Computed values

Calculations on Co2Pt7 (Fmmm, orthorhombic) with DFT (r2SCAN) yield a conventional cell volume (36 atoms) of 523.1 Å³. Calculations on C12H13NO3RuSi (P-1) with r2SCAN+rVV10 yield a unit cell volume (62 atoms) of 668.4 Å³ and a volume per atom of 10.78 Å³. Calculations on LaGeTaO6 (P4_2nm, tetragonal) with SevenNet-0 (machine-learned potential) yield a unit cell volume of 232.4 Å³ and a number of atoms in the cell of 18. Calculations on B4P3Sb (P3m1) with MACE-MPA-0 (machine-learned potential) yield a volume of the unit cell (8 atoms) of 106.9 Å³. Calculations on Zr2NbS3Te3 (P3m1, trigonal) with rev-vdW-DF2 yield a volume of the conventional unit cell (Z = 1) of 221.0 Å³. With PET-OMat-S (machine-learned potential), we obtain for orthorhombic barium iodide a volume of the unit cell of 532.3 Å³ and a number of atoms in the cell of 12. Calculations on MgB2SeS3 (Cm, monoclinic) with DFT (r2SCAN) yield a volume of the conventional unit cell (Z = 2) of 255.5 Å³. Calculations on Li2InPb (Fm-3m) with DFT (PBEsol) yield a cell volume (16 atoms) of 321.9 Å³.